We ran r2SCAN meta-GGA on Sc4SiN2S (P-6m2) and found that its energy above hull is 117 meV/atom, its cohesive energy is 5.89 eV/atom, its states at Fermi level is 0.28 per eV per atom, its unenhanced Sommerfeld coefficient is 5.36 mJ/(mol K²) and its density is 3.77 g/cm³.